compound	space group	theory	result
elpasolite Cs2KGaF6	-	DFT-r2SCAN	average partial charge on cesium by Bader partitioning 0.92 e; average partial charge on potassium by Bader partitioning 0.89 e; average partial charge on gallium by Bader partitioning 2.18 e; average partial charge on fluorine by Bader partitioning -0.82 e
Sr4CaAg	P4/mmm	DFT-r2SCAN	average partial charge on strontium by Bader partitioning 0.68 e; average partial charge on calcium by Bader partitioning -0.92 e; average partial charge on silver by Bader partitioning -1.79 e
CoRu3	Pmmn	DFT-r2SCAN	average partial charge on cobalt by Bader partitioning 0.17 e; average partial charge on ruthenium by Bader partitioning -0.06 e
Ca3Ni6PdB2	R-3m	DFT-r2SCAN	average partial charge on calcium by Bader partitioning 1.30 e; average partial charge on nickel by Bader partitioning -0.38 e; average partial charge on palladium by Bader partitioning -1.03 e; average partial charge on boron by Bader partitioning -0.31 e